Calculated properties

Task: estimate the r2SCAN+rVV10 with HSE06 band edges result for the Ca5P3O12F(10-11)/SnS(100) heterojunction.
Answer: barrier height for holes going from Ca5P3O12F to SnS -3.16 eV and barrier height for electrons going from SnS to Ca5P3O12F 3.15 eV

Task: estimate the r2SCAN+rVV10 with HSE06 band edges result for P-4m2 Si3Ge(112) [diamond structure (110)] on Fd-3m Si(110).
Answer: barrier height for holes going from Si3Ge to Si 0.282 eV and barrier height for electrons going from Si to Si3Ge -0.00888 eV
In the lab, the interface of Si with Si0.75Ge0.25 shows a conduction band offset of 20 meV (Si0.75Ge0.25's edge is the higher, film, SiGe compressively strained on unstrained Si, type II, heavily doped, uncertainty at least 60 meV, X-ray photoelectron spectroscopy). In the lab, the interface of Si0.75Ge0.25 with Si shows a valence band offset of 0.13 eV (Si0.75Ge0.25's edge is the higher).

Q: What does r2SCAN+rVV10 with HSE06 band edges give for the NaBr(110)/GdAlO3(100) heterojunction (remark: 4f levels left out)?
A: The barrier height for holes going from NaBr to GdAlO3 is 0.74 eV and the barrier height for electrons going from GdAlO3 to NaBr is -0.75 eV.

Q: What does r2SCAN+rVV10 with HSE06 band edges give for the Ca3WO6(10-1)/ZnCr2O4(110) heterojunction?
A: The barrier height for holes going from Ca3WO6 to ZnCr2O4 is -1.39 eV and the barrier height for electrons going from ZnCr2O4 to Ca3WO6 is -1.02 eV.

Task: estimate the r2SCAN+rVV10 with HSE06 band edges result for the Bi2Sn2O7(110)/SrBi2O4(100) heterojunction.
Answer: barrier height for holes going from Bi2Sn2O7 to SrBi2O4 -0.63 eV

Task: estimate the r2SCAN+rVV10 with HSE06 band edges result for the Na2Te(111)/Rb2Te(111) heterojunction.
Answer: barrier height for holes going from Na2Te to Rb2Te -0.740 eV and barrier height for electrons going from Rb2Te to Na2Te -0.541 eV

Task: estimate the r2SCAN+rVV10 with HSE06 band edges result for I41/amd HfSiO4(101) on F-43m ZnSe(110).
Answer: barrier height for holes going from HfSiO4 to ZnSe -2.52 eV and barrier height for electrons going from ZnSe to HfSiO4 2.43 eV

Q: What does r2SCAN+rVV10 with HSE06 band edges give for the Ca3SiO(110)/BeS(111)A heterojunction, lattice match 3?
A: The barrier height for holes going from Ca3SiO to BeS is 3.07 eV and the barrier height for electrons going from BeS to Ca3SiO is -0.450 eV.

Q: What does r2SCAN+rVV10 with HSE06 band edges give for the GaP(110)/AlP(110) heterojunction?
A: The barrier height for holes going from GaP to AlP is 0.68 eV.
Measurements on the interface of AlP with GaP (zincblende) find a valence band offset of 0.55 eV (GaP's edge is the higher).

Q: What does r2SCAN+rVV10 with HSE06 band edges give for the MgSiAs2(001)/ZnSe(100) heterojunction, lattice match 2 (remark: not checked against measurements)?
A: The barrier height for holes going from MgSiAs2 to ZnSe is 0.39 eV and the barrier height for electrons going from ZnSe to MgSiAs2 is -0.20 eV.

Task: estimate the r2SCAN+rVV10 with HSE06 band edges result for Ia-3 Lu2O3(110) on Ia-3 Y2O3(110).
Answer: barrier height for holes going from Lu2O3 to Y2O3 0.20 eV and barrier height for electrons going from Y2O3 to Lu2O3 0.24 eV

Task: estimate the r2SCAN+rVV10 with HSE06 band edges result for P42/mnm MnO2(101) on I41/a SrAu2O4(110).
Answer: barrier height for holes going from MnO2 to SrAu2O4 -0.0279 eV and barrier height for electrons going from SrAu2O4 to MnO2 -1.38 eV

Task: estimate the r2SCAN+rVV10 result for the ZnSnSb2(100)/CuInTe2(001) heterojunction, lattice match 2 (remark: not checked against measurements).
Answer: barrier height for holes going from ZnSnSb2 to CuInTe2 -0.07 eV and barrier height for electrons going from CuInTe2 to ZnSnSb2 -0.30 eV

Task: estimate the r2SCAN+rVV10 with HSE06 band edges result for the NaCl(100)/tetragonal BaTiO3(100) heterojunction.
Answer: barrier height for holes going from NaCl to BaTiO3 -0.190 eV and barrier height for electrons going from BaTiO3 to NaCl 3.21 eV

Task: estimate the r2SCAN+rVV10 with HSE06 band edges result for the BeO(10-10)/SrCaSn(001) heterojunction.
Answer: barrier height for holes going from BeO to SrCaSn -5.44 eV and barrier height for electrons going from SrCaSn to BeO 3.53 eV

Task: estimate the r2SCAN+rVV10 with HSE06 band edges result for the RbTbS2(0001)/SrCaGe(001) heterojunction (remark: 4f levels left out).
Answer: barrier height for holes going from RbTbS2 to SrCaGe -2.99 eV and barrier height for electrons going from SrCaGe to RbTbS2 -0.72 eV

Q: What does r2SCAN+rVV10 with HSE06 band edges give for the Ag3PO4(110)/SrF2(110) heterojunction?
A: The barrier height for holes going from Ag3PO4 to SrF2 is 3.86 eV and the barrier height for electrons going from SrF2 to Ag3PO4 is -3.45 eV.

Task: estimate the r2SCAN+rVV10 with HSE06 band edges result for the WO3(001)/HfS3(001) heterojunction.
Answer: barrier height for holes going from WO3 to HfS3 -1.91 eV and barrier height for electrons going from HfS3 to WO3 -2.18 eV

Task: estimate the r2SCAN+rVV10 with HSE06 band edges result for the BaSb2O6(11-20)/cubic CdS(100) heterojunction.
Answer: barrier height for holes going from BaSb2O6 to CdS -1.80 eV and barrier height for electrons going from CdS to BaSb2O6 0.95 eV

Q: What does r2SCAN+rVV10 with HSE06 band edges give for the BeS(110)/CuInS2(101) heterojunction?
A: The barrier height for holes going from BeS to CuInS2 is -1.85 eV and the barrier height for electrons going from CuInS2 to BeS is 1.04 eV.

Task: estimate the r2SCAN+rVV10 with HSE06 band edges result for Pmc21 ScAlN2(010) [wurtzite (10-10)] on F-43m GaN(100).
Answer: barrier height for holes going from ScAlN2 to GaN 0.240 eV and barrier height for electrons going from GaN to ScAlN2 1.45 eV

Task: estimate the r2SCAN+rVV10 with HSE06 band edges result for the CuScO2(10-10)/InGaN2(010) [wurtzite (10-10)] heterojunction.
Answer: barrier height for holes going from CuScO2 to InGaN2 0.18 eV and barrier height for electrons going from InGaN2 to CuScO2 2.24 eV

Task: estimate the r2SCAN+rVV10 with HSE06 band edges result for the ZnO(10-10)/MgSiN2(100) heterojunction.
Answer: barrier height for holes going from ZnO to MgSiN2 -0.687 eV and barrier height for electrons going from MgSiN2 to ZnO -3.75 eV

Task: estimate the r2SCAN+rVV10 with HSE06 band edges result for the SmSI(0001)/CuGaS2(110) heterojunction (remark: 4f levels left out).
Answer: barrier height for holes going from SmSI to CuGaS2 -0.598 eV and barrier height for electrons going from CuGaS2 to SmSI 0.394 eV

Task: estimate the r2SCAN+rVV10 with dielectric-dependent hybrid r2SCAN band edges result for Pnma SrZrO3(101) on Pm-3m SrTiO3(100), fit 2 (remark: this method missed its lab check).
Answer: barrier height for holes going from SrZrO3 to SrTiO3 -0.76 eV and barrier height for electrons going from SrTiO3 to SrZrO3 1.82 eV
Measurements on the interface of SrZrO3 with SrTiO3 find a valence band offset of 0.5 eV (SrTiO3's edge is the higher).

Q: What does r2SCAN+rVV10 with HSE06 band edges give for I4/mmm Sm2O2Te(103) on F-43m GaAs(110) (remark: 4f levels left out)?
A: The barrier height for holes going from Sm2O2Te to GaAs is -0.25 eV and the barrier height for electrons going from GaAs to Sm2O2Te is 0.47 eV.

Q: What does r2SCAN+rVV10 with HSE06 band edges give for the RuSi(110)/ScAlN2(010) [wurtzite (10-10)] heterojunction?
A: The barrier height for holes going from RuSi to ScAlN2 is 2.36 eV and the barrier height for electrons going from ScAlN2 to RuSi is -1.15 eV.

Task: estimate the r2SCAN+rVV10 with HSE06 band edges result for the ZrSe2(0001)/RuSb2(010) heterojunction.
Answer: barrier height for holes going from ZrSe2 to RuSb2 -0.0812 eV and barrier height for electrons going from RuSb2 to ZrSe2 0.243 eV

Q: What does r2SCAN+rVV10 with HSE06 band edges give for the In2O3(100)/MgPdF6(01-12) heterojunction?
A: The barrier height for holes going from In2O3 to MgPdF6 is 1.83 eV and the barrier height for electrons going from MgPdF6 to In2O3 is 0.20 eV.

Q: What does HSE06 give for the AgGaS2(101)/CuGaSe2(101) heterojunction (remark: not checked against measurements)?
A: The barrier height for holes going from AgGaS2 to CuGaSe2 is -0.89 eV and the barrier height for electrons going from CuGaSe2 to AgGaS2 is 0.01 eV.

Task: estimate the HSE06 result for the AgAlTe2(110)/ZnTe(110) heterojunction (remark: not checked against measurements).
Answer: barrier height for holes going from AgAlTe2 to ZnTe 0.02 eV and barrier height for electrons going from ZnTe to AgAlTe2 -0.05 eV

Task: estimate the r2SCAN+rVV10 with HSE06 band edges result for the MnPS3(001)/CaPtF6(01-12) heterojunction.
Answer: barrier height for holes going from MnPS3 to CaPtF6 2.28 eV and barrier height for electrons going from CaPtF6 to MnPS3 0.621 eV